DFT results

| Compound | Symmetry | Functional | Result | measured |
|---|---|---|---|---|
| monoclinic BaAgGa$_{11}$ | #12 | r²SCAN | hull distance 128 meV atom⁻¹; atomization energy per atom 2.85 eV atom⁻¹; electronic density of states at the Fermi level N(E$_{F}$) 0.34 per eV per atom; bare Sommerfeld coefficient 10.3 mJ/(mol K²); calculated density 6.51 g/cm^3 | - |
| trigonal Ta$_{2}$C (ditantalum carbide) | #162 | r²SCAN | hull distance 61 meV atom⁻¹; atomization energy per atom 8.48 eV atom⁻¹; electronic density of states at the Fermi level N(E$_{F}$) 0.32 per eV per atom; bare Sommerfeld coefficient 2.25 mJ/(mol K²); calculated density 15.01 g/cm^3; heat of formation with spin-orbit effects included -0.648 eV atom⁻¹ | Ta2C (P-3m1): density 15.1 g/cm³ (298 K), formation enthalpy -197.5 kJ/mol, or -0.6823 eV/atom (298 K); Ta2C (hexagonal): cohesive energy 8.58 eV per atom (atomization energy from thermochemical data at 298 K) |